Simulation summary

formula; space group; method; result
CuAu-ordered Al0.5Ga0.5As; -; DFT (LDA); "cell volume V 88.62 Å³; number of atoms in the cell 4; volume per atom 22.15 Å³"
Cd6SSe4Te; C2; DFT-PBEsol; "cell volume V (Z = 2) 682.4 Å³; volume per atom 28.43 Å³"